Computed values

PBEsol run on vacancy-ordered double perovskite Rb2PtBr6 (Fm-3m, cubic) finished: lowest optical-branch frequency at the BZ center (negative for an imaginary mode) = 20.69 cm-1